First-principles data

KLaI$_4$ (potassium lanthanum iodide) (P2/m, #10) by r²SCAN+rVV10 => quadrupole coupling size (La) 44.0 MHz, highest NQR line (La) 9.17 MHz
monoclinic bismuth(III) oxide, nitrogen substitutional on oxygen, site multiplicity 4, Wyckoff letter e, coordinates 0.28 0.2 0.21 by r²SCAN with HSE06 band edges => zero phonon line (electron capture at charge 0) 2.41 eV, relaxation energy (electron capture at charge 0) 0.66 eV, mean phonon energy (electron capture at charge 0) 46 meV, lower bound on the Huang Rhys factor (electron capture at charge 0) 14.3, classical barrier to nonradiative capture (electron capture at charge 0) 1.17 eV, emission peak if radiative (electron capture at charge 0) 1.75 eV
MgLaIrSi$_2$ (magnesium lanthanum iridium silicide) (I$\bar{4}$m2, #119) by r2SCAN => lattice constant a 4.156 Å, lattice constant c 10.80 Å, density 7.332 g/cm³, mean distance to the nearest neighbour 2.639 Å, shortest distance between two atoms 2.461 Å
Ti2Mo3Si3 (Ibam), (010) surface, 9.7 Å film by HSE06 => theoretical band gap 0.00 eV
Cd5Se2Te3 (R3m) by PET-MAD-S 1.6 (machine-learned potential) => lowest optical phonon at the zone centre (negative if imaginary) 17.78 cm⁻¹
MgCd$_2$InPd$_6$Si$_2$ (R3m, #160) by PET-OMat-S (machine-learned potential) => energy of formation -0.51 eV/atom
YNiSi$_3$ (yttrium nickel silicide) (Cmmm, #65) by r2SCAN (remark: In frozen waves, with the same functional and other k-points, the mode nearest to the one at 66 cm⁻¹ lies at 78, so that frequency is doubtful) => highest mode slope 4.6 cm-1/GPa, highest mode Gruneisen parameter 1.21, least Gruneisen parameter of modes from 50 cm-1 0.9, bulk modulus 126 GPa
discandium carbide (Sc$_2$C) (P$\bar{3}$m1, #164), under biaxial strain of -0.5% in the (0001) plane by PBEsol => lowest optical phonon at the zone centre (negative if imaginary) 212.4 cm⁻¹
ZrW2O8 (Pmn21) by r2SCAN (remark: signs depend on the cell's orientation) => electrons' part of the Pockels coefficient (r33) 0.93 pm/V, electrons' part of the Pockels coefficient (r23) 0.09 pm/V, electrons' part of the Pockels coefficient (r42) 0.09 pm/V, electrons' part of the Pockels coefficient (r13) 0.12 pm/V, electrons' part of the Pockels coefficient (r51) 0.13 pm/V
Cu$_3$CoS$_4$ (copper cobalt sulfide) (P$\bar{4}$3m, #215) by r2SCAN => nearest neighbours (Co–S) 2.24 Å, nearest neighbours (Cu–S) 2.27 Å
BaSr$_4$O$_5$ (barium strontium oxide) (C2/m, #12), Ba_Sr–Sr_Ba double antisite, charge: 0 by r2SCAN => energy to exchange two nearby atoms 0.06 eV
Sr$_2$ZrTiO$_6$ (strontium zirconium titanium oxide) (I4/m, #87) by r2SCAN => mean Bader basin volume (Sr) 16.1 Å³, mean Bader basin volume (Zr) 9.7 Å³, mean Bader basin volume (Ti) 6.7 Å³, mean Bader basin volume (O) 13.4 Å³
ZrO2 (P21/c), Sn migration by the interstitial mechanism, monoclinic, charge +4 by HSE06 => migration barrier (along [1 0 1]) 2.05 eV
pentatungsten trisilicide (W$_5$Si$_3$) (I4/mcm, #140), $\mathrm{Va_{W}}$ migration, path: the easiest by r²SCAN on a learned potential's paths => migration barrier 2.94 eV
Ba$_4$Nb$_3$O$_{10}$ (barium niobium oxide) (I4/mmm, #139) by r2SCAN => lattice constant a 4.101 Å, lattice constant c 29.78 Å
lithium barium phosphate (LiBaPO$_4$) (P31c, #159) by r2SCAN => bulk over shear modulus 3.37, longitudinal sound speed 5.04 km/s, transverse sound speed 2.33 km/s, mean sound speed 2.62 km/s, Debye temperature 323 K, minimum lattice thermal conductivity 0.93 W/(m K)
PrCuO$_3$ (praseodymium copper oxide) (Pnma, #62) by r²SCAN+U (remark: 4f levels left out) => theoretical band gap 0.34 eV
GaP/Al$_x$Ga$_{1-x}$P (x = 0.125) heterostructure on a (001) Al$_{0.125}$Ga$_{0.875}$P substrate by HSE06 + SOC => electron barrier from the first layer into the second -0.048 eV, hole barrier from the first layer into the second 0.079 eV, theoretical first layer's gap 2.208 eV, theoretical second layer's gap 2.239 eV
Ag$_2$F$_3$ (silver fluoride) (R$\bar{3}$c, #167) by HSE06 => theoretical gap of one spin 3.54 eV
spinel tricobalt tetrasulfide by r2SCAN => energy above hull 0.0 meV/atom, cohesive energy 4.25 eV/atom, density 4.81 g/cm³; vs experimental value: density = 4.8772 g/cm³ (linnaeite, spinel type, 298 K, X-ray diffraction)
CdZn$_4$Se$_5$ (cadmium zinc selenide) (R3m, #160), mobile holes (h⁺) by r²SCAN + SOC => Seebeck coefficient at 600 K (doping 1e+18 per cm³) 532 μV/K, Seebeck coefficient at 600 K (doping 1e+19 per cm³) 336 μV/K, Seebeck coefficient at 600 K (doping 1e+20 per cm³) 162 μV/K, Seebeck coefficient at 600 K (doping 1e+21 per cm³) 67 μV/K
Mg$_2$GaSbN$_4$ (Pmn2$_1$, #31), hydrogen interstitial defect by HSE06 => transition level above valence band (+1/0) 2.61 eV, transition level below conduction band (+1/0) 0.03 eV
Ta2VO6 (P42/mnm), double counting: fixed, bands: pbesol, kelvin: 600 by PBEsol+DMFT at 600 K with a fixed double counting => magnetic ions' share of the states at the poorer edge of the gap by DMFT, taken as 0 if there is no gap or a wide band sets it 5 %
V2Al3 (P4/m) by r2SCAN => states at the Fermi level 0.65 per eV per atom
BaPdZn$_2$ intermetallic (Cmcm, #63) by r2SCAN => permittivity at 633 nm (ε1) -7.9, permittivity at 633 nm (ε2) 12
BeMgZn$_2$Te$_4$ (beryllium magnesium zinc telluride) (P$\bar{4}$2m, #111) by PBEsol+U+D3(BJ)-ATM => theoretical band gap 1.81 eV
RaSn$_3$S$_4$ (radium tin sulfide) (Pm, #6) by r²SCAN+rVV10 => electron mass (along b) 0.20 m_e, electron mass (at 11° from the normal to the bc plane) 0.32 m_e, electron mass (at 11° from c) 2.5 m_e
Zr3NiO (Cmcm), spin-orbit: if heavy by phonons alone in r²SCAN, at 300 K => phonon-limited resistivity at 300 K 66.80 μΩ cm, mean free path of electrons at 300 K 2.7 nm
Cd$_4$Te$_3$S (Pmn2$_1$, #31) by r²SCAN and r²SCAN+rVV10 => highest polar longitudinal frequency 279 cm-1
Sr2CoAsN (P4/mmm) by r2SCAN => field gradient Vzz (Sr) 7.68 ×10²¹ V/m², field gradient's asymmetry (Sr) 0.76, quadrupole coupling size (Sr) 56.7 MHz, highest NQR line (Sr) 8.98 MHz, field gradient Vzz (Co) -7.11 ×10²¹ V/m², field gradient's asymmetry (Co) 0.00
U$_2$TiSe$_6$ (uranium titanium selenide) (C2/m, #12) by r²SCAN+rVV10 => volume 27.9 Å³/atom
Sr$_4$SbBr$_5$ (Immm, #71) by r²SCAN+rVV10 => energy above hull 31 meV/atom, cohesive energy 3.92 eV/atom, density 4.05 g/cm³, formation energy with spin-orbit coupling -2.118 eV/atom